Computed values

SrPtN [P4₂/mmc, #131] by r²SCAN+rVV10 -> unit cell volume 111.2 Å³, number of atoms in the cell 6